First-principles data

Formula, Space group, Functional, Nearest neighbours (V–Cl) [Å], Nearest neighbours (Ca–Cl) [Å], Nearest neighbours (Pb–Cl) [Å]
monoclinic Ca2PbVCl8, P2/m, r2SCAN+U+rVV10, 2.51, 2.73, 2.83